DFT results

Q: What does SevenNet-0 (machine-learned potential) give for PdFe (R-3m, rhombohedral)?
A: The unit cell volume (hexagonal axes) is 82.87 Å³ and the number of formula units Z is 3.

Task: estimate the PET-OMat-S (machine-learned potential) result for Cr3Ni (Pm-3n).
Answer: unit cell volume (8 atoms) 90.51 Å³

Q: What does vdW-DF3-opt2 give for La₄Ir₂I₃ (P-3m1, trigonal)?
A: The unit cell volume (Z = 1) is 294.9 Å³ and the volume per atom is 32.77 Å³.

Task: estimate the Stillinger-Weber (force field) result for Zn₅STe₄ (Imm2, orthorhombic).
Answer: unit cell volume 531.0 Å³, number of atoms in the cell 20 and volume per atom 26.55 Å³

Task: estimate the DFT (PBE) result for zircon-type LuVO₄.
Answer: unit cell volume (Z = 4) 316.1 Å³

Task: estimate the MACE-MPA-0 (machine-learned potential) result for HfCo₂ (Fd-3m, cubic).
Answer: unit cell volume (24 atoms) 325.9 Å³

Task: estimate the DFT (r2SCAN) result for YMnIr (Imma, orthorhombic).
Answer: unit cell volume (12 atoms) 215.4 Å³

Q: What does rev-vdW-DF2 give for TiOS (P3m1, trigonal)?
A: The unit cell volume (Z = 1) is 45.67 Å³.

Q: What does r2SCAN0 give for Sr₃Y₈CuF₃₂ (Cm, monoclinic)?
A: The unit cell volume is 1176 Å³ and the number of atoms in the cell is 88.

Task: estimate the AM05 result for SnPtO4 (P2/m).
Answer: unit cell volume 69.15 Å³ and number of atoms in the cell 6

Task: estimate the DFT (r2SCAN) result for Ti5VO10 (Amm2).
Answer: unit cell volume 369.6 Å³ and number of formula units Z 2

Q: What does DFT (r2SCAN) give for HfRh₂Sn₂ (Pmmn, orthorhombic)?
A: The unit cell volume is 193.9 Å³ and the number of formula units Z is 2.

Q: What does RPBE give for IrNiSi (Amm2)?
A: The unit cell volume (18 atoms) is 238.6 Å³.

Q: What does r2SCAN+rVV10 give for LuZnAlC₂ (P3m1, trigonal)?
A: The unit cell volume (5 atoms) is 61.05 Å³.

Q: What does rVV10 give for Cd₂ICl₃ (Cm, monoclinic)?
A: The unit cell volume is 686.6 Å³ and the number of formula units Z is 4.

Task: estimate the DFT (r2SCAN) result for Mn2Ni5Ga (I4/mmm).
Answer: unit cell volume 183.4 Å³ and number of formula units Z 2

Task: estimate the r2SCAN+rVV10 result for Cs₂AlBS₄ (P2/c, monoclinic).
Answer: unit cell volume (Z = 2) 448.6 Å³ and volume per atom 28.04 Å³

Q: What does DFT-LDA give for SiSn (Fm-3m, cubic)?
A: The unit cell volume (8 atoms) is 173.8 Å³.

Q: What does DFT (r2SCAN) give for AlSiP₃ (Pnma, orthorhombic)?
A: The unit cell volume (20 atoms) is 355.8 Å³ and the volume per atom is 17.79 Å³.

Q: What does MACE-MPA-0 (machine-learned potential) give for TaNbO5 (P2/m) (remark: doubtful: it relaxed to a cell whose proportions differ from the given one's by over 8%)?
A: The unit cell volume (14 atoms) is 245.1 Å³.

Q: What does rev-vdW-DF2 give for RuRh₂Zn (P4/mmm, tetragonal)?
A: The unit cell volume is 54.54 Å³ and the number of formula units Z is 1.

Task: estimate the DFT (PBEsol) result for CoSn₂ (I4/mcm, tetragonal).
Answer: unit cell volume 212.8 Å³ and number of atoms in the cell 12

Q: What does PBE+U give for Co₃ZnMn₈O₁₆ (P-4m2, tetragonal)?
A: The unit cell volume is 311.9 Å³, the number of atoms in the cell is 28 and the volume per atom is 11.14 Å³.

Q: What does hybrid DFT (HSE06) give for SiO2 (I-4)?
A: The unit cell volume (Z = 8) is 391.2 Å³ and the volume per atom is 16.30 Å³.